First-principles data

Formula  Space group  Theory  Result
intermetallic Cu3AuIn  Imma, #74  DFT (r2SCAN)  nearest neighbours (Cu–Cu) 2.46 Å; nearest neighbours (Cu–Au) 2.67 Å; nearest neighbours (Cu–In) 2.74 Å
calcium zinc germanide CaZn6Ge2  P4/mmm, #123  DFT (r2SCAN)  nearest neighbours (Zn–Ge) 2.55 Å; nearest neighbours (Zn–Zn) 2.70 Å; nearest neighbours (Ca–Ge) 3.15 Å